DFT results

[r2SCAN+rVV10] RbK2Br3 (P-3m1, No. 164): vibrational entropy at 50 K = 59.4 J/(mol K), vibrational entropy at 100 K = 137.4 J/(mol K), vibrational entropy at 200 K = 232.8 J/(mol K), vibrational entropy at 298 K = 291.0 J/(mol K), vibrational entropy at 600 K = 394.8 J/(mol K), vibrational entropy at 1000 K = 471.0 J/(mol K)
[a learned potential, harmonic, at constant volume, without any electrons' part, on a structure that the potential relaxed and DFT didn't] HfTi3Ir4GeSb3 (P-4m2, No. 115): MLIP harmonic CV(298 K) = 281 J/(mol K)
[r2SCAN meta-GGA] Ca5ZnO6 (C2/m, No. 12): isochoric heat capacity CV at T = 50 K = 35 J/(mol K), isochoric heat capacity CV at T = 100 K = 107 J/(mol K), isochoric heat capacity CV at T = 200 K = 210 J/(mol K), isochoric heat capacity CV at T = 298 K = 252 J/(mol K), isochoric heat capacity CV at T = 600 K = 286 J/(mol K), isochoric heat capacity CV at T = 1000 K = 294 J/(mol K)
[PBEsol+DMFT] Nb3Ni (Pm-3n, No. 223): γ = 11.672 mJ/(mol K²)
[r2SCAN meta-GGA] Ta3Sb2S6 (P63/mcm): energy above the ground-state hull = 22 meV/atom, crystal binding energy relative to isolated atoms = 5.20 eV/atom, DOS at EF = 0.32 per eV per atom, bare electronic specific heat coefficient γ = 8.2 mJ/(mol K²), crystal density = 6.69 g cm⁻³, ΔEf with SOC = -0.958 eV/atom
[PBEsol+DMFT] Fe2CoB2 (P4/mbm, No. 127): γ = 57.45 mJ/(mol K²)
[r2SCAN, harmonic] Ti5Rh (Cmcm, No. 63): upper-to-lower edge frequency ratio of the lowest phonon band gap (r2SCAN, 1 if no gap) = 1, phonon zero-point energy computed with the r2SCAN functional = 33.3 meV/atom, vibrational entropy S_vib at 298 K (r2SCAN) = 187.8 J/(mol K)
[r2SCAN meta-GGA] Sr5Pt2In (I4/mcm, No. 140): energy above the ground-state hull = 0.0 meV/atom, crystal binding energy relative to isolated atoms = 3.55 eV/atom, DOS at EF = 0.33 per eV per atom, bare electronic specific heat coefficient γ = 6.24 mJ/(mol K²), crystal density = 5.93 g cm⁻³, ΔEf with SOC = -0.680 eV/atom
[r2SCAN+rVV10] US4I (P-1, No. 2): energy above the ground-state hull = 27 meV/atom, crystal binding energy relative to isolated atoms = 4.20 eV/atom, DOS at EF = 0.19 per eV per atom, bare electronic specific heat coefficient γ = 2.70 mJ/(mol K²), crystal density = 5.20 g cm⁻³, ΔEf with SOC = -0.910 eV/atom
[r2SCAN meta-GGA] K3YF7 (Cm, No. 8): energy above the ground-state hull = 71 meV/atom, crystal binding energy relative to isolated atoms = 4.39 eV/atom, DOS at EF = 0.21 per eV per atom, bare electronic specific heat coefficient γ = 5.5 mJ/(mol K²), crystal density = 2.83 g cm⁻³
[r2SCAN meta-GGA] Co3In2S2 (R-3m): electronic heat capacity = 0.7 J/(mol K)
[GGA-PBEsol] InAsO4 (Cmcm, No. 63): lowest zone-center optical phonon frequency (negative if imaginary) = 85.03 1/cm, mean high-frequency relative permittivity = 3.811, average linear thermal expansion coefficient at 300 K = 6.898 ×10⁻⁶ K⁻¹, macroscopic Grüneisen parameter at 300 K = 0.592, molar heat capacity at constant pressure and 300 K = 111.78 J/(mol K), third-law entropy at 298.15 K = 120.24 J/(mol K) [experiment: InAsO4 (phase not stated): heat capacity = 119.32 J/(mol K) (298 K)]
[r2SCAN meta-GGA] FeNi2Rh (I-4m2, No. 119): energy above the ground-state hull = 46 meV/atom, crystal binding energy relative to isolated atoms = 4.94 eV/atom, DOS at EF = 0.77 per eV per atom, bare electronic specific heat coefficient γ = 7.32 mJ/(mol K²), crystal density = 9.63 g cm⁻³
[r2SCAN+rVV10] CrMoSe2S2 (P-6m2, No. 187): isochoric heat capacity CV at T = 50 K = 24.0 J/(mol K), isochoric heat capacity CV at T = 100 K = 66.6 J/(mol K), isochoric heat capacity CV at T = 200 K = 114.6 J/(mol K), isochoric heat capacity CV at T = 298 K = 131.4 J/(mol K), isochoric heat capacity CV at T = 600 K = 144.6 J/(mol K), isochoric heat capacity CV at T = 1000 K = 147.6 J/(mol K)
[PBEsol+DMFT] 1T-VSe2: γ = 12.300 mJ/(mol K²)
[GGA-PBEsol] AlB2-type YB2: average linear thermal expansion coefficient at 300 K = 5.902 ×10⁻⁶ K⁻¹, macroscopic Grüneisen parameter at 300 K = 1.202, molar heat capacity at constant pressure and 300 K = 54.75 J/(mol K), third-law entropy at 298.15 K = 45.99 J/(mol K) [experiment: linear thermal expansion coefficient = 8.5 10⁻⁶/K (AlB2 type, along c, 293 to 873 K)]
[r2SCAN meta-GGA] Ti2Cu4Zn (Immm, No. 71): energy above the ground-state hull = 81 meV/atom, crystal binding energy relative to isolated atoms = 3.86 eV/atom, DOS at EF = 0.56 per eV per atom, bare electronic specific heat coefficient γ = 9.17 mJ/(mol K²), crystal density = 7.49 g cm⁻³
[r2SCAN meta-GGA] ZnBeS2 (Pna2_1, No. 33): isochoric heat capacity CV at T = 50 K = 13.6 J/(mol K), isochoric heat capacity CV at T = 100 K = 36.0 J/(mol K), isochoric heat capacity CV at T = 200 K = 67.2 J/(mol K), isochoric heat capacity CV at T = 298 K = 81.6 J/(mol K), isochoric heat capacity CV at T = 600 K = 94.4 J/(mol K), isochoric heat capacity CV at T = 1000 K = 97.6 J/(mol K)
[r2SCAN meta-GGA] YPtAu2 (I-4m2, No. 119): energy above the ground-state hull = 69 meV/atom, crystal binding energy relative to isolated atoms = 4.96 eV/atom, DOS at EF = 0.27 per eV per atom, bare electronic specific heat coefficient γ = 2.56 mJ/(mol K²), crystal density = 15.05 g cm⁻³, ΔEf with SOC = -0.789 eV/atom
[PBEsol+DMFT] YPt2NiGa4 (R-3m): γ = 8.544 mJ/(mol K²)
[r2SCAN meta-GGA] Na3Li2IrO6 (C2/m, No. 12): energy above the ground-state hull = 12 meV/atom, crystal binding energy relative to isolated atoms = 4.06 eV/atom, DOS at EF = 0.43 per eV per atom, bare electronic specific heat coefficient γ = 12.1 mJ/(mol K²), crystal density = 4.96 g cm⁻³, ΔEf with SOC = -1.524 eV/atom
[PBEsol+DMFT] B20 MnSi (P213), +0.75% biaxial strain in the (001) plane: γ = 13.582 mJ/(mol K²) [experiment: unstrained MnSi (B20, P213): Sommerfeld coefficient = 36.8 mJ/(mol K²) (polycrystal, zero field, 2-18 K fit including magnetic spin-wave term, relaxation calorimetry)]
[r2SCAN meta-GGA] Sc2Ir3In (P-3m1, No. 164): energy above the ground-state hull = 1 meV/atom, crystal binding energy relative to isolated atoms = 6.17 eV/atom, DOS at EF = 0.07 per eV per atom, bare electronic specific heat coefficient γ = 1.02 mJ/(mol K²), crystal density = 13.08 g cm⁻³, ΔEf with SOC = -0.842 eV/atom
[r2SCAN meta-GGA] Y4Fe3B6 (C2/m, No. 12): energy above the ground-state hull = 75 meV/atom, crystal binding energy relative to isolated atoms = 5.57 eV/atom, DOS at EF = 0.28 per eV per atom, bare electronic specific heat coefficient γ = 8.5 mJ/(mol K²), crystal density = 5.40 g cm⁻³